DFT results

We ran PBEsol+DMFT on the Ru-Cu-Al compound Ru₂Cu₇Al₃ [I4̄m2, No. 119] and found that its Sommerfeld coefficient γ is 21.73 mJ/(mol K²).